r²SCAN predicts that Ti3P (301) (I-4) has a surface energy γ of 2.22 J/m². r2SCAN+U+rVV10 predicts that TlMnInI4 (P21/m) has an E_form of -0.68 eV atom⁻¹. r2SCAN+rVV10 predicts that Cs3Br3F (C2/m) has a Br–Br nearest-neighbor distance of 2.37 Å, a minimum Cs–F interatomic distance of 2.74 Å and a minimum Cs–Br interatomic distance of 3.53 Å. r²SCAN predicts that Sc3MgZn4 (I4/mmm) has a Sc 3d projected DOS at the Fermi level (states/eV per Sc atom) of 0.72 and a Zn 3d projected DOS at the Fermi level (states/eV per Zn atom) of 0.008. r2SCAN + spin-orbit coupling predicts that electrons in Zr2TiPd4As4 (Pm) (remark: The undoped crystal's own electrons and holes change the coefficient by 10 μV/K or more up to 10²¹ per cm³ at 300 K, up to 10²¹ at 600 K and up to 10²¹ at 900 K, and the second set's often at heavier doping and lower temperature too. Those values, of which some even have their sign reversed, hang on the overlap, and on giving electrons and holes the same relaxation time. r2SCAN can close a real gap. HSE06 gives these bands no gap) has a S (300 K, doping 1e+18 cm⁻³) of -3 μV K⁻¹, a S (300 K, doping 1e+19 cm⁻³) of -3 μV K⁻¹, a S (300 K, doping 1e+20 cm⁻³) of -6 μV K⁻¹ and a S (300 K, doping 1e+21 cm⁻³) of -18 μV K⁻¹. r2SCAN+rVV10 gives TiNiIn (P63/mmc) an E_form of -0.29 eV atom⁻¹. r2SCAN+rVV10 gives ZrNbTe4 (C2/m) a Zr 4d projected DOS at the Fermi level (states/eV per Zr atom) of 0.67, a Nb 4d projected DOS at the Fermi level (states/eV per Nb atom) of 1.48, a Te 5s projected DOS at the Fermi level (states/eV per Te atom) of 0.010 and a Te 5p projected DOS at the Fermi level (states/eV per Te atom) of 0.23. r2SCAN + spin-orbit coupling predicts that holes in K2PdSe2 (Immm) (remark: The undoped crystal's own electrons and holes change the coefficient by 10 μV/K or more up to 10¹⁹ per cm³ at 900 K, and the second set's often at heavier doping and lower temperature too. Those values, of which some even have their sign reversed, hang on the gap, and on giving electrons and holes the same relaxation time. r2SCAN usually makes a gap too narrow. HSE06 gives these bands a gap of 1.62 eV) has a S (300 K, doping 1e+18 cm⁻³) of 732 μV K⁻¹, a S (300 K, doping 1e+19 cm⁻³) of 535 μV K⁻¹, a S (300 K, doping 1e+20 cm⁻³) of 340 μV K⁻¹ and a S (300 K, doping 1e+21 cm⁻³) of 154 μV K⁻¹.